First-principles data

r²SCAN run on AlNOZn (space group No. 29) (remark: signs depend on the cell's orientation) finished: piezoelectric stress coefficient (e15) = -0.39 C/m², piezoelectric stress coefficient (e24) = -0.39 C/m², piezoelectric stress coefficient (e31) = -0.66 C/m², piezoelectric stress coefficient (e32) = -0.72 C/m², piezoelectric stress coefficient (e33) = 1.06 C/m²